chalcopyrite CdSnAs2, biaxially strained by +1.5% in the (110) plane, cell otherwise fixed | mTASK | median of the energy distribution of optical transitions: 3.578 eV
orthorhombic Ho2MgGeO6 in No. 29, (100)-oriented surface | r2SCAN (remark: about 0.4 eV less on a face of like energy; 4f levels left out) | E_vac − E_CBM (semilocal DFT): 2.68 eV | surface ionization potential (semilocal DFT): 6.38 eV
tetragonal NdAuSb2 in No. 129 | r²SCAN+rVV10 | 400–700 nm absorption cross section per volume of a sphere in water in the small-particle limit: 12 μm²/μm³ | 700–1350 nm absorption cross section per volume of a sphere in water in the small-particle limit: 5.1 μm²/μm³
Y8Sb3PTe4 in R-3m, neutral Sb vacancy, 32-atom cell, from the pure elements | SOGGA (remark: doubtful: it includes the strain energy of another functional's geometry) | energy of formation: 3.49 eV
scheelite-type KTcO4, (101)-oriented surface, outermost layer O, subsurface O, Tc and O, from the bulk band edges | r2SCAN | CBM depth below vacuum: 5.30 eV
zinc-blende HgSe in F-43m, holes | r²SCAN + SOC (remark: The undoped crystal's own electrons and holes change the coefficient by 10 μV/K or more up to 10¹⁹ per cm³ at 300 K, up to 10²⁰ at 600 K and up to 10²⁰ at 900 K, and the second set's often at heavier doping and lower temperature too. Those values, of which some even have their sign reversed, hang on the overlap, and on giving electrons and holes the same relaxation time. r2SCAN can close a real gap. HSE06 gives these bands no gap) | maximum PF/τ at 300 K: 8.7 ×10¹⁰ W/(m K² s) | maximum PF/τ at 600 K: 30 ×10¹⁰ W/(m K² s) | maximum PF/τ at 900 K: 56 ×10¹⁰ W/(m K² s)
monoclinic SnV4O12 in No. 5, at T = 300 K | r2SCAN | median group velocity vg of the heat carriers: 2.0 km s⁻¹
rhombohedral La2SiTe in No. 166 | r²SCAN+rVV10 | mean energy of the filled tellurium 5s states measured from the Fermi level: -11.14 eV | number of 5p electrons per tellurium atom in filled states: 4.5 | mean energy of the filled tellurium 5p states measured from the Fermi level: -2.88 eV
hexagonal Ba5Sb3 in No. 193 | r²SCAN+rVV10 | phonon free energy at 50 K: 12 meV per atom | phonon free energy at 100 K: 1 meV per atom | phonon free energy at 200 K: -35 meV per atom | phonon free energy at 298 K: -84 meV per atom | phonon free energy at 600 K: -278 meV per atom | phonon free energy at 1000 K: -596 meV per atom
trigonal Co2Si3 in No. 164 | r2SCAN | Vzz at the Co nucleus: 1.36 ×10²¹ V/m² | asymmetry parameter η of the Co EFG tensor: 0.00 | absolute value of eQV_zz/h at the cobalt nucleus: 13.8 MHz | highest NQR transition frequency for Co: 2.95 MHz
Pt(111) on ZnWO4(010) (wolframite structure) | r²SCAN+rVV10 (remark: this method failed a lab check: a work of adhesion's change between two substrates) | work of separation: 0.82 J/m2 | metal–substrate work of adhesion Wa (not exceeding 2σ_metal): 0.82 J/m2 | equilibrium wetting angle θeq: 128 deg
tetragonal GaAlSb2 in No. 115, positive charge carriers (holes) | HSE06 + SOC | absolute Seebeck coefficient S(T = 600 K) at doping level N = 1e+18 cm⁻³: 507 μV K⁻¹ | absolute Seebeck coefficient S(T = 600 K) at doping level N = 1e+19 cm⁻³: 312 μV K⁻¹ | absolute Seebeck coefficient S(T = 600 K) at doping level N = 1e+20 cm⁻³: 141 μV K⁻¹ | absolute Seebeck coefficient S(T = 600 K) at doping level N = 1e+21 cm⁻³: 53 μV K⁻¹
monoclinic Sc3Se4 in No. 12, (001)-oriented surface, outermost layer Se, subsurface Sc | r2SCAN | directionally averaged tensile surface stress: 0.2 N/m
monoclinic Li4MnCr3(PO4)4 in No. 6 | r²SCAN+U shifted to the HSE06 gap | refractive index at 589 nm in a direction 17° from the a axis: 1.69 | index of refraction at 589 nm for light polarized 18° from the c-axis: 1.70 | refractive index along the b axis at 589 nm: 1.70
Cs2Yb2SbP in P4mm, 121Sb Mössbauer spectrum | r²SCAN+rVV10 | Sb isomer shift relative to InSb: 1.41 mm/s | antimony nuclear quadrupole coupling e²Qq: -3.07 mm/s | Vzz at the Sb nucleus: 7.00 ×10²¹ V/m² | asymmetry parameter η of the Sb EFG tensor: 0.00
tetragonal SrScSb in No. 139 | SevenNet-l3i5 (machine-learned potential) | elastic modulus C44: 18.08 GPa | ν (Hill average): 0.306 | aggregate compressional wave velocity VP: 3.801 km s⁻¹ | isotropic aggregate VS: 2.010 km s⁻¹ | θD from the mean sound velocity: 214.6 K